Simulation summary

| Formula | Space group | Functional | Result |
|---|---|---|---|
| vanadium diselenide | Fmm2 | r2SCAN+rVV10 | m*<sub>e</sub> (∥ layers) 0.87 mₑ; electron DOS mass m<sub>de</sub> 5.6 mₑ; electron effective density of states (Nc) at 300 K 3.4e+20 cm⁻³; E(next same-spin CB) − E(lowest CB) 0.28 eV; m<sub>h</sub>* 1.6 mₑ; in-plane hole mass 1.9 mₑ |
| GeOSe | P2<sub>1</sub>/c | r2SCAN+rVV10 | m*<sub>e</sub> (∥ layers) 0.32 mₑ; electron DOS mass m<sub>de</sub> 0.45 mₑ; electron effective density of states (Nc) at 300 K 7.6e+18 cm⁻³; E<sub>CB2</sub> − E<sub>CB1</sub> 0.67 eV; m<sub>h</sub>* 3.5 mₑ; in-plane hole mass 2.4 mₑ |
| CuNpO<sub>2</sub>(TeO<sub>3</sub>)<sub>2</sub> | P-1 | r2SCAN+rVV10 | m*<sub>e</sub> (∥ layers) 3.2 mₑ; electron DOS mass m<sub>de</sub> 8.4 mₑ; electron effective density of states (Nc) at 300 K 6.1e+20 cm⁻³; E(next same-spin CB) − E(lowest CB) 0.22 eV; m<sub>h</sub>* 3.2 mₑ; in-plane hole mass 3.0 mₑ |
| BaCdSn<sub>2</sub>F<sub>8</sub> | P2/m | r2SCAN+rVV10 | m*<sub>e</sub> (∥ layers) 0.64 mₑ; electron DOS mass m<sub>de</sub> 1.4 mₑ; electron effective density of states (Nc) at 300 K 4.4e+19 cm⁻³; E<sub>CB2</sub> − E<sub>CB1</sub> 0.13 eV; m<sub>h</sub>* 2.7 mₑ; in-plane hole mass 1.8 mₑ |
| NaCl·2H<sub>2</sub>O | P2<sub>1</sub>/c | r2SCAN+rVV10 | m*<sub>e</sub> (∥ layers) 0.48 mₑ; electron DOS mass m<sub>de</sub> 0.48 mₑ; electron effective density of states (Nc) at 300 K 8.3e+18 cm⁻³; E<sub>CB2</sub> − E<sub>CB1</sub> 1.51 eV; m<sub>h</sub>* 18 mₑ; in-plane hole mass 18 mₑ |
| PbPdPaSe<sub>3</sub> | P2<sub>1</sub>/m | r2SCAN+rVV10 | m*<sub>e</sub> (∥ layers) 1.6 mₑ; electron DOS mass m<sub>de</sub> 2.8 mₑ; electron effective density of states (Nc) at 300 K 1.2e+20 cm⁻³; E(next same-spin CB) − E(lowest CB) 0.03 eV; m<sub>h</sub>* 21 mₑ; in-plane hole mass 18 mₑ |
| Cr<sub>2</sub>BrCl<sub>3</sub> | Pm | r2SCAN+U+rVV10 | m*<sub>e</sub> (∥ layers) 1.7 mₑ; electron DOS mass m<sub>de</sub> 4.0 mₑ; electron effective density of states (Nc) at 300 K 2e+20 cm⁻³; E(next same-spin CB) − E(lowest CB) 0.03 eV; m<sub>h</sub>* 3.7 mₑ; in-plane hole mass 3.4 mₑ |
| C<sub>10</sub>H<sub>11</sub>NO<sub>8</sub>Zn | P2<sub>1</sub> | r2SCAN+rVV10 | m*<sub>e</sub> (∥ layers) 1.6 mₑ; electron DOS mass m<sub>de</sub> 5.9 mₑ; electron effective density of states (Nc) at 300 K 3.6e+20 cm⁻³; E<sub>CB2</sub> − E<sub>CB1</sub> 0.00 eV; m<sub>h</sub>* 4.7 mₑ; in-plane hole mass 3.4 mₑ |